{"formula": "C2PN3Cl4", "sg": "Cmcm, #63", "xc": "r2SCAN+D4", "crystallographic density Dx [g/cm3]": 2.04, "E_compound − E_competing phases [meV per atom]": 156}
{"formula": "NaInBr2", "sg": "P4/mmm, #123", "xc": "r2SCAN+rVV10", "crystallographic density Dx [g/cm3]": 3.92, "E_compound − E_competing phases [meV per atom]": 90, "cohesive energy of the solid [eV/atom]": 2.87}
{"formula": "Ge2SbTe2", "sg": "R-3m, #166", "xc": "r2SCAN+D4", "crystallographic density Dx [g/cm3]": 6.44, "E_compound − E_competing phases [meV per atom]": 113, "DOS at EF [per eV per atom]": 0.08}
{"formula": "MoSi", "sg": "P4/nmm, #129", "xc": "r²SCAN", "crystallographic density Dx [g/cm3]": 7.38, "E_compound − E_competing phases [meV per atom]": 56, "DOS at EF [per eV per atom]": 0.29}
{"formula": "Mg2ZnAsP", "sg": "P2/m, #10", "xc": "r²SCAN", "crystallographic density Dx [g/cm3]": 3.81, "E_compound − E_competing phases [meV per atom]": 26, "cohesive energy of the solid [eV/atom]": 2.84}
{"formula": "ReB", "sg": "P-6m2, #187", "xc": "r²SCAN", "crystallographic density Dx [g/cm3]": 15.47, "cohesive energy of the solid [eV/atom]": 7.18, "DOS at EF [per eV per atom]": 0.263}
{"formula": "burnt lime (CaO)", "sg": "P63/mmc, #194", "xc": "r²SCAN", "crystallographic density Dx [g/cm3]": 3.39, "cohesive energy of the solid [eV/atom]": 5.54, "measured": "CaO (Fm-3m): density 3.345 g/cm³ (298 K), cohesive energy 254 kcal/mol (six-coordinate structure)"}
{"formula": "BaNi2As4", "sg": "I4/mmm, #139", "xc": "r²SCAN", "crystallographic density Dx [g/cm3]": 6.24, "E_compound − E_competing phases [meV per atom]": 61, "cohesive energy of the solid [eV/atom]": 3.80, "DOS at EF [per eV per atom]": 0.39}
{"formula": "bcc elemental sodium", "case": "-1% biaxial strain in the (110) plane", "xc": "GGA-PBEsol", "crystallographic density Dx [g/cm3]": 1.061, "εzz (z normal to the (110) plane) [%]": 1.083, "measured": "unstrained Na (β, bcc, Im-3m): density 0.97 g/cm³ (293 K)"}
{"formula": "Ca2Pd3Ga", "sg": "R-3m, #166", "xc": "r²SCAN", "crystallographic density Dx [g/cm3]": 6.93, "E_compound − E_competing phases [meV per atom]": -49, "cohesive energy of the solid [eV/atom]": 4.03, "DOS at EF [per eV per atom]": 0.41}
{"formula": "BaMn2N2", "sg": "P-3m1, #164", "xc": "r²SCAN", "crystallographic density Dx [g/cm3]": 6.19, "E_compound − E_competing phases [meV per atom]": 112, "cohesive energy of the solid [eV/atom]": 4.18, "DOS at EF [per eV per atom]": 0.25}
{"formula": "RuGe2", "sg": "I4/mmm", "xc": "GGA-PBEsol", "crystallographic density Dx [g/cm3]": 9.241, "mean nearest-neighbour (NN) spacing [Å]": 2.643, "length of lattice vector a [Å]": 3.289, "unit-cell edge length c [Å]": 8.185, "Ge-site bond length averaged over the 14 nearest neighbours [Å]": 2.874}